DFT results

Within r2SCAN+rVV10, barium monoselenide (space group P63/mmc) is found to have a total magnetic moment of 0.00 μB/formula unit.

Within r2SCAN, GdPd2Si3 (space group P6/mmm) (remark: another spin order may be lower) is found to have a magnetic moment per formula unit of 7.04 μB.

Within PBEsol, OsFeSrO6 (space group P312) (remark: doubtful) is found to have a M_tot of 0.00 μB per formula unit.

RuMgKCl6 (space group P312) was studied in r2SCAN+rVV10, where its net magnetic moment per f.u. equals 0.00 Bohr magnetons.

Within r2SCAN, CaCo12B6 (space group R-3m) is found to have a net magnetic moment per f.u. of 10.34 Bohr magnetons.

Fe3Pd4Ni (space group I4/mmm) was studied in r2SCAN (remark: another spin order may be lower), where its net magnetic moment equals 11.64 μB per formula unit.

Within r2SCAN, Cr4AlS8 (space group F-43m) is found to have a magnetic moment per formula unit of 11.00 μB.

BiAgSCl2 (space group Cmcm) was studied in r2SCAN+D4, where its total magnetic moment per formula unit equals 0.00 μB.

Within r2SCAN+U+rVV10, TiMgSeCl3 (space group P-3m1) (remark: the magnetic order is undecided) is found to have a net magnetic moment per f.u. of 0.00 Bohr magnetons.

CuCoO4 (space group Cmmm) was studied in PBEsol (remark: another spin order may be lower), where its magnetic moment equals 1.89 μB per formula unit.

O2Al2F8 (space group P21) was studied in r2SCAN+rVV10, where its magnetic moment equals 0.00 μB/formula unit.

Y2SeS (space group R3m) was studied in r2SCAN, where its total magnetic moment equals 0.00 μB/formula unit.